* Mo$_{2}$PtSe$_{2}$Te$_{4}$ (space group P$\bar{6}$m2): r2SCAN+rVV10 mass per unit volume 7.679 g cm⁻³, average nearest-neighbor distance ⟨d$_{NN}$⟩ 2.666 angstrom, lattice parameter a 3.557 angstrom, unit-cell edge length c 20.82 angstrom, Pt-site bond length averaged over the 6 nearest neighbours 2.545 angstrom